First-principles data

We ran PET-OMAD-S (machine-learned potential) on CaPd₂Sb (space group R3̄m) and found that its shear modulus (Hill average) is 30.32 GPa, its Young's modulus (Hill average) is 77.50 GPa, its elastic constant C11 is 168.9 GPa, its elastic constant C12 is 72.66 GPa, its elastic constant C13 is 23.19 GPa and its elastic constant C33 is 53.59 GPa.

When F₈La₂Ra (space group C2/m) is calculated with r2SCAN meta-GGA, the energy above hull is 13 meV/atom, the cohesive energy is 5.86 eV/atom, the density is 6.01 g/cm³ and the formation energy with spin-orbit coupling is -4.375 eV/atom.

When AgAu₂Cu₂Zn₂ (space group C2/m) is calculated with r2SCAN meta-GGA, the bulk modulus is 130 GPa.

When Ag₆CaMg₅ (space group Immm) is calculated with r2SCAN meta-GGA, the states at the Fermi level per eV per atom of its element (Ca 3d) is 0.47 and the states at the Fermi level per eV per atom of its element (Ag 4d) is 0.025.

We ran r²SCAN+U+rVV10 on GeI₄Mn (space group C2/m) and found that its mean spins with what they induce (Mn) is 5 μB.

When zinc monoarsenide (space group Pbca) is calculated with HSE06+SOC, the undoped Seebeck coefficient (600 K) is -208 μV/K and the undoped Seebeck coefficient (900 K) is -149 μV/K.

We ran r2SCAN meta-GGA on Pd3Bi2P (space group Cmcm) and found that its interband ε2 (0.5 eV) is 73, its interband ε2 (0.75 eV) is 48, its interband ε2 (1 eV) is 45, its interband ε2 (1.25 eV) is 39, its interband ε2 (1.5 eV) is 30 and its interband ε2 (2 eV) is 24.

When a tungsten self-interstitial (Wᵢ) in 2H-tungsten(IV) selenide is calculated with r²SCAN+rVV10 with HSE06 band edges, the unpaired electrons (charge +3) is 3, the unpaired electrons (charge +2) is 0.00, the unpaired electrons (charge +1) is 1, the unpaired electrons (charge 0) is 0.00, the unpaired electrons (charge -1) is 1 and the unpaired electrons (charge -2) is 0.00.

We ran r²SCAN+rVV10 on As₂KPa (space group R3̄m) (at T = 600 K) and found that its lattice thermal conductivity is 2.9 W/(m K), its isotopically pure lattice thermal conductivity is 2.9 W/(m K), its lattice thermal conductivity in 100 nm grains is 2.3 W/(m K), its lattice thermal diffusivity is 2.1 mm²/s, its isochoric heat capacity is 1.39 MJ/(m³ K) and its heat capacity weighted anharmonic linewidth percent of frequency is 2.2.

When a Tl(0001) (P6₃/mmc)/Lu₂O₃(110) (Ia3̄) stack is calculated with r²SCAN+rVV10, the shortest distance across is 2.47 Å and the interface dipole is 0.991 eV.

We ran r²SCAN+SOC on positive charge carriers (holes) in F₇PSn (space group P1) (remark: The holes are so heavy that they may hop rather than move in bands, which the calculation assumes) and found that its highest power factor over relaxation time (300 K) is 6.4 ×10¹⁰ W/(m K² s), its highest power factor over relaxation time (600 K) is 7.7 ×10¹⁰ W/(m K² s) and its highest power factor over relaxation time (900 K) is 9.0 ×10¹⁰ W/(m K² s).

We ran DD-RSH-CAM on anti-Ruddlesden–Popper As₂Ca₄O (space group I4/mmm) (at the lattice parameters of Ca₄P₂O) and found that its calculated band gap is 2.0 eV.